First-principles data

At the r2SCAN level, VCuAl (P4/nmm) shows a unit cell volume of 79.32 Å³ and a number of atoms in the cell of 6.
At the r2SCAN level, YInOSe₂ (P4/nmm) shows a volume of the unit cell of 212.3 Å³ and a number of formula units Z of 2.
At the PBE level, ScCdInC2 (P-4m2) shows a unit-cell volume of 86.72 Å³ and a number of atoms in the cell of 5.
According to r2SCAN, MnNi2 (Immm) has a unit cell volume of 68.28 Å³, a number of atoms in the cell of 6 and a volume per atom of 11.38 Å³.